At the PBEsol+U level, double perovskite IrMgGd2O6 shows an electronic dielectric constant of 7.94, an ε_ion of 12.7, an optical index n of 2.82, an optical anisotropy Δn of 0.397, a below-gap reflectance of 0.227 and an electronic polarizability of 19.3 Å³ per formula unit.